At the DFT (PBEsol) level, Pb2UP2O10 [C2/m] shows a unit cell volume (Z = 2) of 494.7 Å³ and a volume per atom of 16.49 Å³.